Computed values

Crystal  Space group  Theory  Unit cell volume [Å³]  Number of formula units Z
C4O2S4  P21/c  r2SCAN+D3(BJ)-ATM  337.9  2